Computed values

LaPd3Ni2 [P6/mmm, hexagonal] by LAK => density of states within about 0.2 eV of the Fermi level 0.899 states/eV per atom
MgCu2ZnO4 [Pmm2] by LDA => density of states within about 0.2 eV of the Fermi level 0.388 states/eV per atom, largest spin moment on one atom 0.000 μB
Mo5Ru3Ni2 [Cm], at 7.5 GPa by PBEsol => density of states within about 0.2 eV of the Fermi level 0.923 states/eV per atom
SrCu2GeSi [I4mm, tetragonal], on the lattice of SrAg2GeSi by HSE06 => density of states within about 0.2 eV of the Fermi level 0.313 states/eV per atom
YAg [P6_3/mmc, hexagonal] by r2SCAN => density of states within about 0.2 eV of the Fermi level 0.844 states/eV per atom, shear modulus (Hill average) 11.45 GPa, Young's modulus (Hill average) 32.33 GPa, elastic constant C11 65.07 GPa, elastic constant C12 57.68 GPa, elastic constant C13 57.99 GPa
BaYPt2 [P4/mmm, tetragonal] by r2SCAN+SOC => density of states within about 0.2 eV of the Fermi level 0.452 states/eV per atom, mean Fermi velocity 5.708 10⁵ m/s
CuAg8 [I4/mmm, tetragonal] by r2SCAN+rVV10 (remark: doubtful) => density of states within about 0.2 eV of the Fermi level 0.240 states/eV per atom
Nb3Ni2 [P6_3/mmc, hexagonal], on the lattice of Nb3Pt2 by revTPSS => density of states within about 0.2 eV of the Fermi level 1.438 states/eV per atom
NbW4 [I4/mmm, tetragonal] by MS-B86bl => density of states within about 0.2 eV of the Fermi level 0.333 states/eV per atom
Cu8Se (1 0 0) [I4/mmm, tetragonal], 11.7 Å film by HSE06 (remark: doubtful) => density of states within about 0.2 eV of the Fermi level 0.209 states/eV per atom
ZrAgCu4 [F-43m, cubic] by TPSS => density of states within about 0.2 eV of the Fermi level 0.552 states/eV per atom
PdAu2In [P3m1, trigonal], -2.25% uniaxial strain along [11-20] by PBEsol => density of states within about 0.2 eV of the Fermi level 0.348 states/eV per atom, mean Fermi velocity 7.576 10⁵ m/s, uniaxial stress, positive in tension -0.218 GPa
FeZn (1 1 0) [P4/mmm, tetragonal], 8.9 Å film by PBEsol => density of states within about 0.2 eV of the Fermi level 0.492 states/eV per atom, spin polarisation near the Fermi level -26.02 %, largest spin moment on one atom 2.469 μB
ScIr3B2 [P6/mmm, hexagonal] by BLYP => density of states within about 0.2 eV of the Fermi level 0.326 states/eV per atom
Mo2ZnC [P-6m2] by r2SCAN => density of states within about 0.2 eV of the Fermi level 0.376 states/eV per atom, mean Fermi velocity 3.180 10⁵ m/s, Drude plasma energy (mean over directions) 3.369 eV, Drude plasma energy (in the basal plane) 3.744 eV, Drude plasma energy (along c) 2.453 eV, resistivity times mean free path, ρλ (mean over directions) 18.61 10⁻¹⁶ Ω m²
CdSiAs2 [P-4m2] by PBEsol => density of states within about 0.2 eV of the Fermi level 0.120 states/eV per atom, shear modulus (Hill average) 25.25 GPa, Young's modulus (Hill average) 67.12 GPa, elastic constant C11 98.46 GPa, elastic constant C12 40.59 GPa, elastic constant C13 52.19 GPa
Ir5Pt [P4/mmm], (110) surface, 7.7 Å film by r2SCAN (remark: doubtful) => density of states within about 0.2 eV of the Fermi level 1.401 states/eV per atom
TiRh2 [Cmmm], +1% biaxial strain in the (001) plane, other dimensions held by r2SCAN+SOC => density of states within about 0.2 eV of the Fermi level 0.668 states/eV per atom, energy relative to the unstrained cell 4.499 meV/atom, mean in-plane stress, positive in tension 4.898 GPa
Cu2Se3 [Cmcm] by mBEEF => density of states within about 0.2 eV of the Fermi level 0.479 states/eV per atom
PbHg2ZnTe4 [R3m] by PBEsol => density of states within about 0.2 eV of the Fermi level 0.366 states/eV per atom
Si4GePt3 [R3, rhombohedral] by BLYP => density of states within about 0.2 eV of the Fermi level 0.285 states/eV per atom
W4Nb3 [R-3m, rhombohedral] by PBEsol => density of states within about 0.2 eV of the Fermi level 0.475 states/eV per atom, shear modulus (Hill average) 103.6 GPa, Young's modulus (Hill average) 274.3 GPa, elastic constant C11 393.8 GPa, elastic constant C12 185.3 GPa, elastic constant C13 201.2 GPa
BaNiGe2 [R-3m], (11-20) surface, 8.1 Å film by HSE06 => density of states within about 0.2 eV of the Fermi level 0.441 states/eV per atom
SnVMoS6 [P3m1, trigonal], at 1 GPa by TASK => density of states within about 0.2 eV of the Fermi level 0.263 states/eV per atom, spin polarisation near the Fermi level 53.03 %, largest spin moment on one atom 1.470 μB
GdNi4As2 (1 0 0) [P4_2/mnm, tetragonal], 7.2 Å film by BEEF-vdW => density of states within about 0.2 eV of the Fermi level 1.062 states/eV per atom, spin polarisation near the Fermi level -6.52 %, largest spin moment on one atom 6.758 μB
Fe3Ga2 [R-3m], (11-20) surface, 4.0 Å film by PBEsol => density of states within about 0.2 eV of the Fermi level 0.899 states/eV per atom, spin polarisation near the Fermi level -43.20 %, largest spin moment on one atom 2.570 μB
NbVC [P4/nmm, tetragonal] by mBEEF => density of states within about 0.2 eV of the Fermi level 0.394 states/eV per atom
Mg4ZnTe5 [R-3m, rhombohedral] by WC => density of states within about 0.2 eV of the Fermi level 0.204 states/eV per atom
SnGe [P-6m2, hexagonal] by LDA => density of states within about 0.2 eV of the Fermi level 0.035 states/eV per atom
Ca2PdNiZn [Imm2, orthorhombic] by HSE06 => density of states within about 0.2 eV of the Fermi level 0.342 states/eV per atom
Ba2InSn3 [Cm, monoclinic] by BEEF-vdW => density of states within about 0.2 eV of the Fermi level 0.543 states/eV per atom
SrZnIn [C2/m, monoclinic] by PBEsol => density of states within about 0.2 eV of the Fermi level 0.523 states/eV per atom